Q: What does PBEsol give for IrIn6 (P4/mmm) (-3% biaxial strain in the (001) plane)?
A: The lowest optical phonon at the zone centre (negative if imaginary) is 11.92 cm⁻¹.

Task: estimate the LDA result for Na2CsP (Fm-3m).
Answer: lowest optical phonon at the zone centre (negative if imaginary) 86.91 cm⁻¹

Q: What does PBEsol give for ZnPt2TiLa (I-4m2) (under biaxial strain of +2.25% in the (100) plane, other dimensions fixed)?
A: The lowest optical phonon at the zone centre (negative if imaginary) is 72.52 cm⁻¹.

Q: What does SevenNet-l3i5 (machine-learned potential) give for InPdNi2 (P4/mmm) (at the lattice parameters of Ni2AuIn)?
A: The lowest optical phonon at the zone centre (negative if imaginary) is 82.78 cm⁻¹.

Task: estimate the LDA result for FeMn4Hf5 (P4/mmm) (remark: doubtful).
Answer: lowest optical phonon at the zone centre (negative if imaginary) 41.30 cm⁻¹

Task: estimate the r²SCAN result for InAl2GaAs2Sb2 (Pm).
Answer: lowest optical phonon at the zone centre (negative if imaginary) 44.20 cm⁻¹

Q: What does PET-OMat-S (machine-learned potential) give for SrSi2 (P-3m1)?
A: The lowest optical phonon at the zone centre (negative if imaginary) is 152.8 cm⁻¹.

Task: estimate the PET-OMat-S (machine-learned potential) result for γ′-Pt3Al.
Answer: lowest optical phonon at the zone centre (negative if imaginary) 96.16 cm⁻¹

Q: What does PET-OMat-S (machine-learned potential) give for RhPdSrGe2 (I-4m2)?
A: The lowest optical phonon at the zone centre (negative if imaginary) is 106.9 cm⁻¹.

Task: estimate the PBEsol result for Nb3W (Pm-3n) (+3.38% shear strain between [001] and [110]).
Answer: lowest optical phonon at the zone centre (negative if imaginary) 101.4 cm⁻¹

Q: What does PET-MAD-S 1.6 (machine-learned potential) give for ZrHfCa2SbP3 (Pm) (under biaxial strain of -0.5% in the (001) plane)?
A: The lowest optical phonon at the zone centre (negative if imaginary) is 68.95 cm⁻¹.

Task: estimate the sX-LDA result for rock-salt SrO (Fm-3m) (+3.6% shear strain between [001] and [110]).
Answer: lowest optical phonon at the zone centre (negative if imaginary) 237.8 cm⁻¹

Q: What does PET-OMat-S (machine-learned potential) give for MgCd5S4Te2 (P3m1)?
A: The lowest optical phonon at the zone centre (negative if imaginary) is 24.92 cm⁻¹.

Q: What does r²SCAN give for Pb7Si (R3m)?
A: The lowest optical phonon at the zone centre (negative if imaginary) is 15.43 cm⁻¹.

Q: What does PBEsol give for Ga2YLa (P4/mmm)?
A: The lowest optical phonon at the zone centre (negative if imaginary) is 83.32 cm⁻¹, the resistivity from phonons at 300 K (in the basal plane) is 31.32 μΩ cm, the resistivity from phonons at 300 K (along c) is 53.47 μΩ cm, the electron-phonon coupling constant λ is 0.380 and the electrons' mean free path at 300 K is 6.684 nm.

Q: What does HSE06 give for CrB-type YSi (Cmcm) (-4.5% uniaxial strain along [010])?
A: The lowest optical phonon at the zone centre (negative if imaginary) is 161.9 cm⁻¹.

Task: estimate the HSE06 result for Al8Pt3Hg (Pm-3m).
Answer: lowest optical phonon at the zone centre (negative if imaginary) 87.93 cm⁻¹

Q: What does r²SCAN give for CdBe7S5Se3 (P3m1) (+1% biaxial strain in the (0001) plane)?
A: The lowest optical phonon at the zone centre (negative if imaginary) is 38.65 cm⁻¹, the mean electronic relative permittivity is 5.284, the long-wavelength refractive index (mean over directions) is 2.299 and the birefringence (extraordinary less ordinary index) is 0.039.

Task: estimate the PBEsol result for TiCrSi3C5 (P3m1) (under biaxial strain of -0.5% in the (0001) plane).
Answer: lowest optical phonon at the zone centre (negative if imaginary) 76.95 cm⁻¹

Q: What does PBEsol give for K2AcSbS4 (P2/m)?
A: The lowest optical phonon at the zone centre (negative if imaginary) is -81.17 cm⁻¹, the mean electronic relative permittivity is 6.267 and the long-wavelength refractive index (mean over directions) is 2.503.

Q: What does r²SCAN give for InGa5N4As2 (P1)?
A: The lowest optical phonon at the zone centre (negative if imaginary) is 84.32 cm⁻¹.

Q: What does GAM give for stannite-type SnHgCu2Se4?
A: The lowest optical phonon at the zone centre (negative if imaginary) is 36.96 cm⁻¹.

Q: What does r²SCAN give for NiCo3 (Pm-3m) (pressurized to 3 GPa)?
A: The lowest optical phonon at the zone centre (negative if imaginary) is 191.4 cm⁻¹.

Q: What does r²SCAN+D3(BJ) give for Pd3TeS2Se3 (P3m1)?
A: The lowest optical phonon at the zone centre (negative if imaginary) is 33.40 cm⁻¹.